Within r2SCAN+rVV10, BaTa2S6 (C2/m) is found to have a nearest neighbours (Ta–S) of 2.26 Å and a nearest neighbours (Ba–S) of 3.07 Å.